Calculated properties

[r²SCAN+rVV10] N2O4 [#14]: unit-cell volume (12 atoms) = 146.3 Å³
[r²SCAN+rVV10] In2TeSe [#187]: unit cell volume (8 atoms) = 259.7 Å³
[PBEsol] Ga4AlPN3Sb [Cm]: volume of the unit cell = 306.1 Å³, number of atoms in the cell = 20
[PBE] RuPdB2 [#187]: unit cell volume = 42.48 Å³, number of atoms in the cell = 4
[PET-MAD-S 1.6 (machine-learned potential)] KBa3 [P63/mmc]: unit cell volume (8 atoms) = 546.5 Å³
[r²SCAN] Ga3AlPBiAs2 [#6]: cell volume (Z = 1) = 193.1 Å³, volume per atom = 24.14 Å³
[PET-OMAD-S+D3(BJ) (machine-learned potential)] MgLi2SiSTe3 [#8]: volume of the conventional unit cell (16 atoms) = 405.9 Å³
[PBE] In4Ga2P3As3 [#8]: unit-cell volume (Z = 2) = 628.9 Å³
[r²SCAN+D3(BJ)] 1T-HfSe2 [#164]: cell volume V = 75.25 Å³, number of formula units Z = 1
[r²SCAN+rVV10] K3OCl [Pnma]: unit cell volume (Z = 4) = 522.8 Å³
[MACE-MPA-0+D3(BJ) (machine-learned potential)] Y2In2AlN5 [#166]: unit cell volume (hexagonal axes) = 373.9 Å³, number of atoms in the cell = 30, volume per atom = 12.46 Å³
[r²SCAN] Ba3Lu2IrO9 [P-3m1]: volume of the conventional unit cell = 222.9 Å³, number of atoms in the cell = 15
[PET-OMat-S (machine-learned potential)] L12 PdNi3 [Pm-3m]: unit cell volume (Z = 1) = 47.99 Å³, volume per atom = 12.00 Å³
[r²SCAN] W5Ag2 [#12]: volume of the unit cell = 227.3 Å³, number of atoms in the cell = 14
[HSE06+D3] NbBrCl [#148]: unit-cell volume (hexagonal axes, 54 atoms) = 1213 Å³, volume per atom = 22.47 Å³
[r²SCAN] MgCd4O5 [#166]: volume of the unit cell (hexagonal axes) = 371.7 Å³, number of formula units Z = 3, volume per atom = 12.39 Å³
[PBE] Mg11La5Co6 [#65]: unit-cell volume = 971.5 Å³, number of formula units Z = 2
[PBEsol] W2NbMoGe2Si6 [#6]: unit cell volume = 168.1 Å³, number of formula units Z = 1
[PBE+D3(BJ)] alpha-Sn: unit cell volume = 287.0 Å³, number of atoms in the cell = 8
[PBEsol] CuP2 [#14]: unit-cell volume = 187.4 Å³, number of atoms in the cell = 12, volume per atom = 15.62 Å³
[PBEsol] AuNiSb2 [#164]: volume of the unit cell = 79.66 Å³, number of formula units Z = 1
[r²SCAN] cubic Zr2C: conventional cell volume = 838.6 Å³, number of formula units Z = 16
[r²SCAN] PtIr2 [#164]: cell volume V (3 atoms) = 43.70 Å³
[r²SCAN+rVV10] RbAcSiS4 [P21/m]: conventional cell volume = 383.6 Å³, number of formula units Z = 2
[SevenNet-0 (machine-learned potential)] LiAlO2 [#160]: unit-cell volume (hexagonal axes) = 109.2 Å³, number of formula units Z = 3
[r²SCAN+rVV10] Sb16Te3 [#166]: volume of the unit cell (hexagonal axes, Z = 3) = 1774 Å³
[PBE] BaCd2P2 [#164]: volume of the conventional unit cell = 130.4 Å³, number of atoms in the cell = 5
[HSE06] TiTaMg2 [#123] (remark: doubtful): unit cell volume (4 atoms) = 76.80 Å³, volume per atom = 19.20 Å³
[r²SCAN+rVV10] galena (PbS): volume of the conventional unit cell = 209.8 Å³, number of atoms in the cell = 8, volume per atom = 26.22 Å³
[r²SCAN] Pd8Si [#63]: cell volume = 530.6 Å³, number of atoms in the cell = 36
[r²SCAN] Fe6PdPt3Ni4 [#1]: unit cell volume (14 atoms) = 177.5 Å³, volume per atom = 12.68 Å³
[HSE06] Cu2InGaTe4 [#82]: conventional cell volume = 465.6 Å³, number of atoms in the cell = 16